Task: estimate the r2SCAN + spin-orbit coupling result for AlHg2AgTe4 (I-42m, No. 121) (remark: The undoped crystal's own electrons and holes change the coefficient by 10 μV/K or more up to 10¹⁸ per cm³ at 600 K and up to 10¹⁹ at 900 K, and the second set's often at heavier doping and lower temperature too. Those values, of which some even have their sign reversed, hang on the gap, and on giving electrons and holes the same relaxation time. r2SCAN usually makes a gap too narrow. HSE06 gives these bands a gap of 0.74 eV).
Answer: undoped Seebeck coefficient with scattering by density of states (300 K) -548 μV/K, undoped Seebeck coefficient with scattering by density of states (600 K) -259 μV/K and undoped Seebeck coefficient with scattering by density of states (900 K) -169 μV/K

Q: What does r2SCAN+rVV10 give for PbTe(100) with an YSi(111) overlayer?
A: The shortest distance across is 2.82 Å.

Q: What does r2SCAN give for CuCa2Ge2As (P3m1, No. 156)?
A: The energy given off on taking up N2 is 1.55 eV per molecule and the mass that the first step takes up as N2 is 7.7 %.

Q: What does HSE06 give for a disordered solid solution of Sr0.75Ca0.25MoO4 (I41/a, No. 88)?
A: The gaps to the conduction edge at other points (near k = (0.35, 0.54, 0)) is 5.47 eV.

Q: What does r2SCAN with HSE06 band edges give for interstitial Na in Na3BP2 (P21/c, No. 14) (remark: further charges may be stable)?
A: The unpaired electrons (charge +1) is 0.00 and the unpaired electrons (charge 0) is 1.

Q: What does r2SCAN give for CrNbSc2C3 (Cmcm, No. 63)?
A: The shear modulus is 118 GPa, the Young's modulus is 292 GPa, the Poisson ratio is 0.24, the density is 5.08 g/cm³, the hydrostatic bulk modulus is 184 GPa and the universal anisotropy index is 0.24.

Task: estimate the r2SCAN result for Cu2SnS3 (dicopper tin trisulfide) (Cmc21, No. 36) (T/K = 300).
Answer: cubic forces at classical thermal displacements percent of harmonic 24, four phonon percent of heat carrying phonons scattering 20 and tunnelling percent of conductivity 2

Task: estimate the r2SCAN and r2SCAN+rVV10 result for BeCdTe2 (Cm, No. 8).
Answer: largest Pockels coefficient 3.32 pm/V, largest n3r 69.5 pm/V and largest n3r over the permittivity along the field 6.95 pm/V

Task: estimate the r2SCAN result for CaPdUO6 (P-31c).
Answer: mean Bader charge (Ca) 1.66 e, mean Bader charge (Pd) 1.49 e, mean Bader charge (U) 2.96 e and mean Bader charge (O) -1.02 e

Q: What does r2SCAN give for Ga2Pd4MgLa (R-3m, No. 166)?
A: The states at the Fermi level is 0.44 per eV per atom.

Task: estimate the r2SCAN result for Pt3ReY2Si4 (P-4m2, No. 115).
Answer: energy of formation -1.1 eV/atom

Task: estimate the r2SCAN + spin-orbit coupling result for n-type carriers in Ag5AsO4F2 (Amm2, No. 38) (remark: The undoped crystal's own electrons and holes change the coefficient by 10 μV/K or more up to 10¹⁹ per cm³ at 300 K, up to 10¹⁹ at 600 K and up to 10²⁰ at 900 K, and the second set's often at heavier doping and lower temperature too. Those values hang on the gap, and on giving electrons and holes the same relaxation time. r2SCAN usually makes a gap too narrow. HSE06 gives these bands a gap of 1.15 eV).
Answer: highest power factor over relaxation time (300 K) 2.2 ×10¹⁰ W/(m K² s), highest power factor over relaxation time (600 K) 6.0 ×10¹⁰ W/(m K² s) and highest power factor over relaxation time (900 K) 11 ×10¹⁰ W/(m K² s)